Simulation summary

Task: estimate the optB88-vdW result for monoclinic SiSeH2 (space group Cm) (on the lattice of SiSH2).
Answer: lowest zone-centre optic mode frequency (negative when imaginary) 88.74 cm^-1